Simulation summary

According to hybrid DFT (HSE06), SnSe2 (space group I-42d) has a net magnetic moment of 0.00 μB per formula unit. At the PBE0 level, In₂CrN₃ (space group C2/m) shows a net magnetic moment of 0.00 μB per formula unit. At the DFT (r2SCAN) level, cubic MgNbF₆ shows a net magnetic moment of 0.00 μB per formula unit. At the LDA (VWN) level, L10 NiFe shows a net magnetic moment of 3.18 μB per formula unit.